[PET-OMat-S (machine-learned potential)] GeInSbTe4 [No. 119]: unit-cell volume (14 atoms) = 451.2 Å³, volume per atom = 32.23 Å³
[PET-OMat-S (machine-learned potential)] AgS [C2/m]: unit cell volume (8 atoms) = 161.0 Å³
[hybrid DFT (HSE06)] ZrB2C [No. 166]: volume of the unit cell (hexagonal axes) = 357.6 Å³, number of formula units Z = 9
[r2SCAN+rVV10] Li2ZnS2 [No. 156]: cell volume = 81.25 Å³, number of formula units Z = 1
[r2SCAN+U] Li3Ni3MnO8 [No. 2]: volume of the conventional unit cell = 134.8 Å³, number of formula units Z = 1
[hybrid DFT (HSE06)] yttrium orthovanadate [No. 141]: conventional cell volume (24 atoms) = 317.8 Å³
[r2SCAN+rVV10] B3PS2 [No. 160]: cell volume (hexagonal axes) = 234.5 Å³, number of formula units Z = 3
[optPBE-vdW] CsPdC2N2Br [No. 139]: conventional cell volume (28 atoms) = 709.5 Å³, volume per atom = 25.34 Å³
[DFT (r2SCAN)] In4Os3TcO14 [No. 166]: volume of the conventional unit cell (hexagonal axes) = 761.0 Å³, number of atoms in the cell = 66, volume per atom = 11.53 Å³
[SevenNet-0 (machine-learned potential)] Rh3Co13 [No. 35]: unit cell volume (32 atoms) = 364.6 Å³
[DFT-LDA] CaRhFeP2 [No. 119]: unit cell volume = 142.9 Å³, number of formula units Z = 2
[DFT (r2SCAN)] SnPbGe6Se6Te2 [No. 6]: unit cell volume = 418.1 Å³, number of formula units Z = 1
[DFT (PBEsol)] Ti3Pt3SnSi2 [No. 44]: unit cell volume = 315.5 Å³, number of formula units Z = 2
[r2SCAN+rVV10] KCuO [No. 139]: volume of the unit cell (Z = 8) = 458.9 Å³
[r2SCAN+rVV10] Fe3NiAs4 [Pm]: conventional cell volume (8 atoms) = 110.6 Å³, volume per atom = 13.83 Å³
[DFT (PBE)] phospham [No. 19]: volume of the unit cell (16 atoms) = 160.6 Å³, volume per atom = 10.04 Å³